trigonal cobalt thiogallate (P-3m1) by r2SCAN+rVV10 => cell volume V 132.9 Å³, number of atoms in the cell 7, volume per atom 18.99 Å³
monoclinic Ag10P2S8ICl3 (Cm) by r2SCAN meta-GGA => cell volume V 1062 Å³, number of formula units Z 2
rock-salt lithium bromide (Fm-3m) by DFT (PBEsol) => cell volume V 158.8 Å³, number of atoms in the cell 8, volume per atom 19.85 Å³
Ru3Ni3GeSi2 (P-62m) by DFT (PBEsol) => cell volume V 108.4 Å³, number of formula units Z 1
triclinic Hg4SeTe2S (P1) by Stillinger-Weber (force field) => cell volume V (16 atoms) 478.7 Å³
tetragonal NiFe2 (I4/mmm) by WC => cell volume V (Z = 2) 65.98 Å³
tetragonal PtCo (P4/nmm) by DFT (PBEsol) => cell volume V 51.49 Å³, number of atoms in the cell 4
Sr2SeTe (P4/mmm) by DFT-LDA => cell volume V (4 atoms) 127.7 Å³
orthorhombic Ta3AlN6 (Ibca) by r2SCAN meta-GGA => cell volume V (80 atoms) 892.0 Å³, volume per atom 11.15 Å³
monoclinic VCuF4 (P2_1/c) by r2SCAN+U => cell volume V 141.5 Å³, number of formula units Z 2
orthorhombic Pt2Rh (Immm) by PET-OMat-S (machine-learned potential) => cell volume V (Z = 2) 90.44 Å³
Ce2MgGe2 (P4/mbm) by r2SCAN meta-GGA => cell volume V 249.2 Å³, number of atoms in the cell 10